CsInS₂ (space group R3̄m) by RPA@r2SCAN -> formation energy per atom -1.16 eV/atom
Hf3Zr (space group Pmm2) by DFT-r2SCAN -> elastic constant C44 54.3 GPa, elastic constant C55 56.3 GPa, elastic constant C66 54.3 GPa
Ca₄In₃Ge₄ (space group C2/m) by DFT-r2SCAN (remark: metallic, and in good metals electrons carry most of the heat) -> K/μ 1.77, longitudinal sound velocity 4.20 km s⁻¹, shear sound velocity 2.38 km s⁻¹, average sound speed v_avg 2.65 km s⁻¹, θ_D 272 K, lower limit of lattice thermal conductivity 0.59 W m⁻¹ K⁻¹
Ra2CuTeO6 (space group C2/m) by r2SCAN+U -> ΔE_hull 0.0 meV atom⁻¹, ρ 8.24 g/cc, formation energy per atom including spin-orbit coupling -2.020 eV/atom